Mg3NF3 (space group Pm-3m) by diffusion Monte Carlo on cohesion (with LDA's fixed nodes) → diffusion Monte Carlo cohesive energy 4.55 eV atom⁻¹
K2Sr(SO4)2 (space group R-3m) by diffusion Monte Carlo on cohesion (with LDA's fixed nodes) → diffusion Monte Carlo cohesive energy 4.63 eV atom⁻¹